RbErZnS3 [Cmcm]
functional: r²SCAN+rVV10
mean atoms-in-molecules (AIM) basin volume for Rb: 27.2 Å3
mean atoms-in-molecules (AIM) basin volume for Er: 14.5 Å3
mean atoms-in-molecules (AIM) basin volume for Zn: 12.7 Å3
mean atoms-in-molecules (AIM) basin volume for S: 31.4 Å3

Nb2RuCo3 [R-3m, no. 166]
functional: r²SCAN+rVV10
mean density of states in a window of roughly ±0.2 eV centred on EF: 1.431 states/eV per atom